First-principles data

Within PET-OMat-S (machine-learned potential), V$_2$Ti$_3$N$_4$ (#12) is found to have a conventional cell volume of 184.0 Å³ and a number of atoms in the cell of 18.
Within WC, Nb$_3$ZrC$_4$ (#221) is found to have a volume of the conventional unit cell of 91.11 Å³ and a number of formula units Z of 1.
chalcopyrite GaAgTe$_2$ was studied in HSE06 hybrid DFT, where its volume of the conventional unit cell (Z = 4) equals 493.6 Å³ and its volume per atom equals 30.85 Å³.
CdZnTe$_2$ (#115) was studied in DFT (PBEsol), where its cell volume V equals 127.0 Å³ and its number of formula units Z equals 1.
Within SevenNet-0 (machine-learned potential), CoWVTi (#44) is found to have a unit cell volume of 111.1 Å³ and a number of atoms in the cell of 8.
CdHfSc$_4$ (#123) was studied in r2SCAN meta-GGA, where its unit cell volume (Z = 1) equals 140.3 Å³.
Within PET-MAD-S 1.6 (machine-learned potential), ullmannite-type BiIrS is found to have a unit cell volume (12 atoms) of 237.2 Å³.
Within vdW-DF-cx, ScCl$_3$ (#148) is found to have a volume of the unit cell (hexagonal axes, Z = 6) of 627.1 Å³.